Computed values

[r2SCAN] CuGa4 in Cmmm: number of 3d electrons per copper atom in filled states = 9.6, barycentre of the filled part of the Cu 3d band referenced to the Fermi energy = -3.90 eV, number of 4s electrons per gallium atom in filled states = 1.1, barycentre of the filled part of the Ga 4s band referenced to the Fermi energy = -6.16 eV, number of 4p electrons per gallium atom in filled states = 2.0, barycentre of the filled part of the Ga 4p band referenced to the Fermi energy = -3.71 eV
[r2SCAN+rVV10] C16H12FeN8 in C2/c: electron effective mass along a direction 5° from [101] = 7.3 mₑ, effective electron mass in the b direction = 28 mₑ, electron effective mass along a direction 12° from [10−1] = 36 mₑ
[r2SCAN] Ge2 O6 Sb1 in C2/c, 121Sb Mössbauer spectroscopy: isomeric shift of Sb referred to InSb = -2.31 mm/s, Sb quadrupole interaction eQV_zz = -1.77 mm/s, zz component of the Sb electric-field-gradient tensor in its principal axis system = 4.04 ×10²¹ V/m², asymmetry parameter η of the Sb EFG tensor = 0.74
[r2SCAN+rVV10] La5Ga2Bi2 in Cmce: average Bader volume of La = 26.4 Å³, average Bader volume of Ga = 33.7 Å³, average Bader volume of Bi = 45.4 Å³
[r2SCAN+rVV10] Pm-3m ZrIr3(110) on a F-43m Li2AgSb(110) substrate: closest atomic contact across the interface = 2.57 Å, interfacial dipole = 0.779 eV
[r2SCAN] Ga2 In3 Mg1 in C2/m: density of states at the Fermi energy = 0.37 per eV per atom
[r2SCAN+rVV10] As3 Ga1 Sn1 Zn1 in C2221, temperature: 300: LTC in the direction of easiest heat flow at 300 K from the phonon Boltzmann equation at the r2SCAN level = 20.53 W m⁻¹ K⁻¹, lattice contribution to the thermal conductivity at 300 K (directional average, single isotope per element, r2SCAN + BTE) = 19.34 W m⁻¹ K⁻¹, τ_4ph⁻¹/τ_tot⁻¹ for heat-carrying modes (r2SCAN-BTE, T = 300 K) = 10.0 %, phonon mean-free-path at a normalised accumulated thermal conductivity of 0.5 at 300 K (Peierls–Boltzmann equation, r²SCAN) = 296.2 nm, lattice thermal conductivity along the a axis at 300 K from the Boltzmann transport equation with r2SCAN = 19.46 W m⁻¹ K⁻¹, lattice thermal cond. κ_latt ∥ b (T = 300 K, r2SCAN, Boltzmann eq.) = 16.62 W m⁻¹ K⁻¹
[HSE06] a-TiO2, holes trapped by the film itself, mean over sites (remark: this method failed its lab check; a learned potential made the glass): Anderson effective correlation energy U for the +1 charge state = -1.05 eV
[optB88-vdW] ordered AlP0.25As0.25Sb0.5 in R3m: directional harmonic mean hole mass ⟨1/m_h*⟩⁻¹ = 0.239 mₑ
[r2SCAN+rVV10] P2/c YTaO4(001) on a P63mc ZnO(11-20) substrate: work of interfacial separation = 2.05 J m-2, closest atomic contact across the interface = 1.93 Å, interfacial dipole = 1.04 eV
[r2SCAN+SOC] As4 Ga4 Hg1 S1 in R3m, electron carriers (remark: The undoped crystal's own electrons and holes change the coefficient by 10 μV/K or more up to 10¹⁸ per cm³ at 900 K, and the second set's often at heavier doping and lower temperature too. Those values hang on the gap, and on giving electrons and holes the same relaxation time. r2SCAN usually makes a gap too narrow. HSE06 gives these bands a gap of 1.01 eV): Seebeck coefficient (1e+18 cm⁻³ doping, 900 K) = -276 μV/K, Seebeck coefficient (1e+19 cm⁻³ doping, 900 K) = -130 μV/K
[HSE06] ordered In0.5Ga0.5P in P1, point defect Zn(Ga) (site 2 of 2), 1 in 8: calculated largest eigenvalue gap in the neighborhood of the Fermi level = 1.817 eV, calculated energy of the lowest unoccupied state relative to the highest occupied state = 0.000 eV [experiment: undoped In0.5Ga0.5P (phase not stated): band gap = 1.86 eV (lattice-matched to GaAs; varies with ordering)]
[r2SCAN] Cs2KFe(CN)6 in P21/c: dE_g/dP = -33.4 meV/GPa, calculated slope of E_g versus the natural logarithm of volume = 0.55 eV, calculated a_V (lowest direct gap) = 0.55 eV, relative change in magnetic moment per unit volumetric strain, (dM/M)/(dV/V) = 0.00, bulk modulus under hydrostatic loading = 16.6 GPa
[r2SCAN] NiRh18Zn10B8 in P4/mbm: shortest Rh–B distance = 2.10 Å, distance between nearest zinc atoms = 2.52 Å, shortest Ni–Rh distance = 2.55 Å, shortest Rh–Zn distance = 2.57 Å, shortest Zn–B distance = 2.58 Å
[r2SCAN with the coupling to phonons] ZnTi6N4 in Cmcm: Sommerfeld coefficient γ (r2SCAN, SOC-corrected where applicable) = 18.26 mJ/(mol K²)
[HSE06] high-pressure orthorhombic WO2: calculated energy gap = 1.6 eV